* MgVAsO6 in Cm: PET-MAD-S 1.6 (machine-learned potential) volume of the unit cell 222.3 Å³, number of formula units Z 2
* Sr5ZnO6 (strontium zinc oxide) in C2/m: MACE-MPA-0 (machine-learned potential) volume of the unit cell (Z = 2) 396.1 Å³
* Ta-Rh-Au-Zn compound TaRhAuZn in I-4m2: r2SCAN meta-GGA unit-cell volume (Z = 2) 123.3 Å³
* GeS in P3m1: DFT-LDA (remark: doubtful: it relaxed to a cell whose proportions differ from the given one's by over 8%) unit cell volume 41.97 Å³, number of formula units Z 1
* RbK4CuO2S in P4/mmm: r2SCAN meta-GGA unit cell volume 244.0 Å³, number of atoms in the cell 9
* Sc-Pd-Ag compound Sc4PdAg3 in P4/mmm: PET-OMAD-S (machine-learned potential) unit-cell volume (8 atoms) 150.5 Å³, volume per atom 18.82 Å³
* HfTa2O3(PO4)2F2 in P21: r²SCAN+rVV10 unit cell volume 523.8 Å³, number of formula units Z 2, volume per atom 14.55 Å³
* V-Al compound V3Al in P63/mmc: DFT-LDA unit-cell volume (Z = 2) 105.7 Å³, volume per atom 13.21 Å³
* NaLiCdO2 (sodium lithium cadmium oxide) in P3m1: MACE-MPA-0 (machine-learned potential) volume of the conventional unit cell 64.74 Å³, number of atoms in the cell 5
* Ti-Pd-Al compound TiPdAl in P63/mmc: HSE06 hybrid DFT unit cell volume (Z = 2) 90.89 Å³
* HfWN2 (hafnium tungsten nitride) in P-6m2: DFT (PBEsol) unit-cell volume (Z = 1) 42.58 Å³
* Cs3SbTe3 in R3m: MACE-MPA-0+D3(BJ) (machine-learned potential) unit-cell volume (hexagonal axes) 966.2 Å³, number of atoms in the cell 21
* GaAlIn2N4 in Pc: BEEF-vdW volume of the unit cell 216.4 Å³, number of formula units Z 2
* O1-NiO2 in P-3m1: optPBE-vdW unit cell volume 30.73 Å³, number of atoms in the cell 3
* Fe-Pt-Pd compound FePt2Pd in P4/mmm: r²SCAN-L (remark: not the ground state) volume of the conventional unit cell 59.10 Å³, number of formula units Z 1
* ScYAl2O6 (scandium yttrium aluminum oxide) in P-3m1: DFT (PBE) volume of the unit cell (10 atoms) 113.0 Å³
* TiNb3C3 in Pm-3m: r2SCAN meta-GGA unit cell volume 85.82 Å³, number of formula units Z 1
* Y4CuGe8 (yttrium copper germanide) in Pmm2: r2SCAN meta-GGA unit cell volume 266.1 Å³, number of atoms in the cell 13
* Y-Rh-Ni compound Y4RhNi in C2/c: PET-MAD-S 1.6 (machine-learned potential) cell volume V 597.1 Å³, number of formula units Z 4
* Sc3O4 (scandium oxide) in Cmmm: DFT (PBEsol) cell volume V (Z = 2) 166.2 Å³
* AlInGaB3N3P3 in P3: PET-OMat-S+D3(BJ) (machine-learned potential) unit cell volume 146.8 Å³, number of formula units Z 1
* Pb2ZrHfO6 (lead zirconium hafnium oxide) in P4/mmm: DFT-LDA cell volume (10 atoms) 136.9 Å³
* Mg6AlSn in P4/mmm: DFT (PBEsol) unit-cell volume 170.5 Å³, number of formula units Z 1
* La2YCl3 (lanthanum yttrium chloride) in C2/m: optPBE-vdW unit-cell volume 745.2 Å³, number of atoms in the cell 24
* Na3Co4As4 (sodium cobalt arsenide) in I-43m: r2SCAN meta-GGA unit cell volume (22 atoms) 364.3 Å³, volume per atom 16.56 Å³
* C5H6N2O4 in P-1: r²SCAN+D3(BJ) cell volume 312.9 Å³, number of atoms in the cell 34, volume per atom 9.202 Å³
* Rb2HgI4 (rubidium mercury iodide) in P21: r²SCAN+rVV10 unit-cell volume (14 atoms) 623.1 Å³, volume per atom 44.51 Å³
* NaLiNb2O6 (sodium lithium niobium oxide) in R3: DFT-LDA unit cell volume (hexagonal axes) 330.1 Å³, number of formula units Z 3, volume per atom 11.00 Å³
* aragonite CaCO3: r²SCAN+rVV10 unit cell volume (Z = 4) 220.4 Å³, volume per atom 11.02 Å³
* InAl2S4 (indium aluminum sulfide) in Fd-3m: r2SCAN meta-GGA unit-cell volume 1141 Å³, number of formula units Z 8
* SrZnF4 in I41/a: r2SCAN meta-GGA unit cell volume 345.1 Å³, number of formula units Z 4
* Cs2TlSbI6 in I4/m: r²SCAN+rVV10 conventional cell volume 946.8 Å³, number of atoms in the cell 20